Computed values

| crystal | symmetry | method | result |
|---|---|---|---|
| Ag2Au6Sb | C2/m, #12 | DFT (r2SCAN) | states at the Fermi level per eV per atom of its element (Ag 4d) 0.059; states at the Fermi level per eV per atom of its element (Au 5d) 0.091; states at the Fermi level per eV per atom of its element (Sb 5s) 0.093; states at the Fermi level per eV per atom of its element (Sb 5p) 0.59 |
| Sr3Ni4Zn4 | I-43m, #217 | DFT (r2SCAN) | states at the Fermi level per eV per atom of its element (Sr 4d) 0.78; states at the Fermi level per eV per atom of its element (Ni 3d) 0.82; states at the Fermi level per eV per atom of its element (Zn 3d) 0.014 |
| EuZn2Sn2 | P2_1/m, #11 | DFT (r2SCAN) | states at the Fermi level per eV per atom of its element (Eu 5d) 0.16; states at the Fermi level per eV per atom of its element (Eu 4f) 0.18; states at the Fermi level per eV per atom of its element (Zn 3d) 0.005; states at the Fermi level per eV per atom of its element (Sn 5s) 0.031; states at the Fermi level per eV per atom of its element (Sn 5p) 0.21 |
| Ca2Pt4Sn3 | Cmce, #64 | DFT (r2SCAN) | states at the Fermi level per eV per atom of its element (Ca 3d) 0.26; states at the Fermi level per eV per atom of its element (Pt 5d) 0.31; states at the Fermi level per eV per atom of its element (Sn 5s) 0.082; states at the Fermi level per eV per atom of its element (Sn 5p) 0.42 |
| Pr2Co2Al | C2/c, #15 | DFT (r2SCAN) | states at the Fermi level per eV per atom of its element (Pr 5d) 0.65; states at the Fermi level per eV per atom of its element (Co 3d) 0.77; states at the Fermi level per eV per atom of its element (Al 3p) 0.45 |
| LaYBiTe | R3m, #160 | r2SCAN+rVV10 | states at the Fermi level per eV per atom of its element (La 5d) 0.67; states at the Fermi level per eV per atom of its element (La 4f) 0.15; states at the Fermi level per eV per atom of its element (Y 4d) 0.62; states at the Fermi level per eV per atom of its element (Bi 6s) 0.003; states at the Fermi level per eV per atom of its element (Bi 6p) 0.091; states at the Fermi level per eV per atom of its element (Te 5s) 0.005 |
| ZrTiFe | Imma | DFT (r2SCAN) | states at the Fermi level per eV per atom of its element (Zr 4d) 0.52; states at the Fermi level per eV per atom of its element (Ti 3d) 0.50; states at the Fermi level per eV per atom of its element (Fe 3d) 0.29 |
| Ta2FeCoIr2Zn2 | P-4m2, #115 | DFT (r2SCAN) | states at the Fermi level per eV per atom of its element (Ta 5d) 0.31; states at the Fermi level per eV per atom of its element (Fe 3d) 1.17; states at the Fermi level per eV per atom of its element (Co 3d) 0.33; states at the Fermi level per eV per atom of its element (Ir 5d) 0.29; states at the Fermi level per eV per atom of its element (Zn 3d) 0.012 |